With r2SCAN, we obtain for Zr solute in Ru a sensitivity of stacking-fault energy to solute concentration of -28.815 mJ/m² per at.%, a stacking fault energy at zero solute concentration of 702.062 mJ/m² and a ΔV per solute atom of 6.850 Å^3.